Calculated properties

r²SCAN+D3(BJ) gives CBr3F (Pnma) a formation energy of -0.50 eV per atom.
r²SCAN gives GaAlS3 (Cc) a highest phonon frequency of 534 cm-1, a highest longitudinal phonon frequency at gamma of 534 cm-1, a mean phonon frequency of 257 cm-1, a Debye temperature of the mean phonon frequency of 493 K, a widest phonon gap of 38 cm-1 and a zero point energy of 47.8 meV/atom.
r²SCAN+rVV10 predicts that P63/m Si3N4(0001) on Fm-3m CaF2(111) has a work of separation of 1.99 J/m², a shortest distance across of 1.70 Å and an interface dipole of 2.20 eV.
r²SCAN predicts that rhombohedral La6IrO12 (#148) has a rms displacement along one axis at 298 K (La) of 0.073 Å, a rms displacement along one axis at 298 K (Ir) of 0.060 Å and a rms displacement along one axis at 298 K (O) of 0.089 Å.
r²SCAN+rVV10 predicts that trigonal Ti2SnS5Se (#156) has a density of states within about 0.2 eV of the Fermi level of 0.093 states/eV per atom.
r²SCAN predicts that orthorhombic Ni14PtCu (#38) has a states at Fermi level with spin-orbit coupling of 1.10 per eV per atom and a cohesive energy with spin-orbit coupling of 4.55 eV/atom.
HSE predicts that triclinic C12H13CsO9 (#2) has a calculated least direct gap of 5.61 eV and a calculated band gap with spin-orbit coupling of 5.57 eV.
r²SCAN+SOC gives monoclinic Fe2Ni8Cu (#12) an orbital moments (spins along b, Cu) of 0.005 μB.